Calculated properties

Q: What does DFT-r2SCAN give for tetragonal magnesium tantalum germanide (MgTaGe) [P4/nmm]?
A: The cell volume V is 111.4 Å³, the number of formula units Z is 2 and the volume per atom is 18.56 Å³.

Q: What does DFT-PBE give for CoAgAlAs [Pm]?
A: The cell volume V (8 atoms) is 125.0 Å³ and the volume per atom is 15.63 Å³.

Task: estimate the DFT-r2SCAN result for orthorhombic sodium vanadium oxide (Na3VO4) [Pnma].
Answer: cell volume V 474.2 Å³ and number of atoms in the cell 32

Task: estimate the MS-PBEl result for tetragonal Ba-Li-Ag-Sn compound Ba2LiAg3Sn4 [P-4m2].
Answer: cell volume V 266.4 Å³ and number of atoms in the cell 10

Task: estimate the DFT-r2SCAN result for monoclinic SrLaCuGaO5 [Cm].
Answer: cell volume V (Z = 4) 487.8 Å³ and volume per atom 13.55 Å³

Q: What does DFT-r2SCAN give for tetragonal strontium plutonium germanide (SrPuGe) [P4/nmm]?
A: The cell volume V is 176.3 Å³ and the number of formula units Z is 2.

Q: What does SevenNet-0+D3(BJ) (machine-learned potential) give for monoclinic ordered Hf0.5Ti0.5O2 [Pc]?
A: The cell volume V (12 atoms) is 129.9 Å³.

Task: estimate the DFT-r2SCAN result for monoclinic hafnium aluminum carbide (Hf9Al4C6) [C2/m].
Answer: cell volume V (38 atoms) 558.6 Å³